Simulation summary

* Ni₈Ta₅ in R3̄m, no. 166: EAM (force field) unit cell volume (hexagonal axes, 39 atoms) 524.6 Å³
* Co₄AgTi in F4̄3m, no. 216: MACE-MPA-0 (machine-learned potential) unit cell volume 305.8 Å³, number of atoms in the cell 24, volume per atom 12.74 Å³
* Nb₄AsN₃ in C2, no. 5: DFT (PBE) unit cell volume (Z = 2) 204.2 Å³, volume per atom 12.76 Å³
* Pb₂Y₃Si₂ in P1̄, no. 2: DFT (PBEsol) unit cell volume (Z = 1) 167.2 Å³, volume per atom 23.89 Å³
* AlNiLa₃Se₇ in P6₃, no. 173: DFT (r2SCAN) unit cell volume 618.5 Å³, number of atoms in the cell 24
* AlLa₂Si in Amm2, no. 38: PET-OMAD-S (machine-learned potential) unit cell volume 212.1 Å³, number of formula units Z 2, volume per atom 26.52 Å³
* CdAg₅Mg₄ in P4/mmm, no. 123: DFT (r2SCAN) unit cell volume 181.5 Å³, number of formula units Z 1, volume per atom 18.15 Å³
* B2 YCu: DFT (LDA) unit cell volume 38.12 Å³, number of atoms in the cell 2, volume per atom 19.06 Å³
* caesium tellurite (Cs₂TeO₃) in P3̄, no. 147: DFT (r2SCAN) unit cell volume (Z = 2) 319.7 Å³
* In₂AlMnSr in P4/mmm, no. 123: rMS-RPBEl (remark: not the ground state; doubtful) unit cell volume (5 atoms) 120.3 Å³
* Ce6CoSn2 in P-62m: DFT (PBEsol) unit cell volume 220.7 Å³, number of atoms in the cell 9
* PbMg₅ in R32, no. 155: DFT (PBEsol) unit cell volume (hexagonal axes) 419.4 Å³, number of atoms in the cell 18
* platinum monoboride (PtB) in P3̄m1, no. 164: DFT (r2SCAN) unit cell volume (Z = 2) 46.44 Å³, volume per atom 11.61 Å³
* WTiZrTe₆ in P3̄1m, no. 162: r2SCAN+rVV10 unit cell volume (Z = 2) 501.7 Å³
* NiSrSiGe₂ in Fmm2, no. 42: DFT (PBEsol) unit cell volume 358.8 Å³, number of atoms in the cell 20
* B27 titanium monosilicide: DFT (PBEsol) unit cell volume (8 atoms) 116.0 Å³
* IAtCl₂ in P1̄, no. 2: HSE06+D3 unit cell volume (8 atoms) 312.2 Å³
* AuCuIr₆Y₈ in I4/mmm, no. 139: DFT (PBEsol) unit cell volume (Z = 2) 636.8 Å³
* Hf₃MnSe₇ in Pnma, no. 62: r2SCAN+rVV10 unit cell volume 1065 Å³, number of formula units Z 4
* LaAuSb2 in P4/nmm: DFT (r2SCAN) unit cell volume 211.8 Å³, number of atoms in the cell 8, volume per atom 26.48 Å³
* Y₄GeBiTe₂ in P2/m, no. 10: DFT (PBEsol) unit cell volume 223.8 Å³, number of atoms in the cell 8
* AgInSrSe₃ in Cmcm, no. 63: DFT (PBEsol) unit cell volume (24 atoms) 575.3 Å³
* ordered In₀.₅Ga₂.₅P₂ in R3m, no. 160: GFN1-xTB (tight binding) unit cell volume (hexagonal axes) 730.7 Å³, number of atoms in the cell 30
* Sr₄TeSI₂ in P2/m, no. 10: optB88-vdW unit cell volume (Z = 1) 288.2 Å³
* Tl5Br4I in C2/m: DFT (PBEsol) unit cell volume 724.8 Å³, number of formula units Z 2
* Ga₃InN₂As₂ in P3m1, no. 156: DFT (LDA) unit cell volume (8 atoms) 138.3 Å³
* Sr2GeTe4 in P21/m: PET-OMat-S (machine-learned potential) unit cell volume 507.0 Å³, number of formula units Z 2
* CdBaSb₂ in I4/mmm, no. 139: DFT (r2SCAN) unit cell volume (16 atoms) 519.7 Å³
* ordered Si₀.₅Sn₀.₅ in P6₃mc, no. 186: DFT (PBE) unit cell volume 111.5 Å³, number of atoms in the cell 4
* Ni₄CuRh₃ in Cmmm, no. 65: DFT (PBEsol) unit cell volume (16 atoms) 188.2 Å³
* Ti₂Fe₂Rh₂SiAl in P4̄m2, no. 115: HSE03 unit cell volume 102.9 Å³, number of atoms in the cell 8
* FeSi-type RuSi in P213: DFT (r2SCAN) unit cell volume 104.6 Å³, number of formula units Z 4